Eu3Mn2CmO8 (No. 38) / r2SCAN+U / net moment 18.41 μB per formula unit / magnetisation 1.18 T / spin polarisation at Fermi level 94 %
CmS2Br2 (C2/m) / r2SCAN+rVV10 / net moment 0.00 μB per formula unit